Computed values

[AMSET in r2SCAN with spin-orbit coupling] 3R-ZrCl2 (No. 160), temperature: 600, carriers: holes, doping: 20: p-type carrier mobility at 600 K computed with AMSET = 104 cm²/Vs, Seebeck coefficient with 10²⁰ holes per cm³ at 600 K by AMSET = 299 μV/K, AMSET power factor S²σ at optimal hole doping at 600 K = 60.3 μW/(cm K²)
[HSE06 hybrid DFT] NaN3 (Immm): formation energy = 0.04 eV atom⁻¹ [experimental value: NaN3 (R-3m): formation enthalpy = 21.25 kJ/mol (298 K)]